Simulation summary

Task: estimate the HSE06 result for a sheet of TlMoOI₄ (#5) (2 layers) (remark: not the ground state).
Answer: surface electron affinity 5.0 eV

Task: estimate the HSE12 result for ordered Ge₀.₂₅Si₀.₇₅ (001) (#59) (10.9 Å film, hydrogen-capped).
Answer: surface electron affinity 3.4 eV

Q: What does r²SCAN give for TiSc₂CaO₆ (112̄0) (#146) (outermost layer O, subsurface O and O, from the bulk band edges)?
A: The surface electron affinity is 2.9 eV.

Task: estimate the r²SCAN result for Ru₃LuO₉ (010) (#11) (outermost layer 0.5 O (out of LuO₃), subsurface 2 O, from the bulk band edges).
Answer: surface electron affinity 5.8 eV

Task: estimate the r²SCAN+rVV10 result for C₁₄H₂₆Cu₂N₄O₁₀ (111̄) (#2) (outermost layer H (out of HO), subsurface O (out of HO) and H₂O, from the bulk band edges).
Answer: surface electron affinity 3.8 eV

Task: estimate the r²SCAN+rVV10 result for a sheet of GeTe (R-3m) (2 layers).
Answer: surface electron affinity 4.0 eV
In experiments on GeTe (R3m), the surface electron affinity is 4.2 eV (2e+20 carriers per cm³, from Al-Al2O3-GeTe junction, tunnelling).

Task: estimate the r²SCAN result for BaOHBr (101) (#62) (outermost layer Br, subsurface H, from the bulk band edges).
Answer: surface electron affinity 1.3 eV

Task: estimate the r²SCAN result for delafossite GaCuO₂ (112̄0) (outermost layer GaCuO2, subsurface GaCuO2, from the bulk band edges).
Answer: surface electron affinity 3.5 eV

Task: estimate the r²SCAN+rVV10 result for Tl₂Cd₃Sb₃ (100) (#12) (outermost layer TlSb, subsurface Tl, from the bulk band edges).
Answer: surface electron affinity 3.8 eV

Q: What does PBEsol give for the (110) surface of chalcopyrite ZnSnN2 (I-42d) (10.0 Å film)?
A: The surface electron affinity is 5.0 eV.

Task: estimate the r²SCAN result for the (010) surface of Na2RuO3 (C2/c) (ending in Na3RuO4 over 2 O, from the bulk band edges).
Answer: surface electron affinity 2.5 eV

Q: What does r²SCAN give for Zn₅S₂SeTe₂ (100) (#119) (6.1 Å film)?
A: The surface electron affinity is 3.6 eV.